{"formula": "monoclinic SrLaMgRuO6", "sg": "#4", "xc": "r2SCAN", "unit cell volume [Å³]": 245.2, "number of atoms in the cell": 20}
{"formula": "monoclinic LiPaBr4", "sg": "#12", "xc": "r2SCAN+rVV10", "unit cell volume [Å³]": 355.8, "number of atoms in the cell": 12}
{"formula": "rhombohedral HgGa2Se2", "sg": "#166", "xc": "PET-OMAD-S (machine-learned potential)", "remark": "doubtful: it relaxed to a cell whose proportions differ from the given one's by over 8%", "unit cell volume (hexagonal axes, 15 atoms) [Å³]": 390.5}
{"formula": "monoclinic ScInAl2N4", "sg": "#8", "xc": "r2SCAN", "unit cell volume [Å³]": 164.2, "number of formula units Z": 2}
{"formula": "Ti3TaNbRu5", "sg": "Pm", "xc": "BLYP", "unit cell volume (Z = 1) [Å³]": 158.0}
{"formula": "monoclinic SrY2F8", "sg": "#12", "xc": "vdW-DF-cx", "unit cell volume [Å³]": 290.6, "number of formula units Z": 2}
{"formula": "hexagonal NbCu", "sg": "#194", "xc": "TM", "unit cell volume (Z = 2) [Å³]": 64.50, "volume per atom [Å³]": 16.12}
{"formula": "orthorhombic Al5Sb3Te3", "sg": "#24", "xc": "r2SCAN+rVV10", "unit cell volume [Å³]": 1339, "number of formula units Z": 4}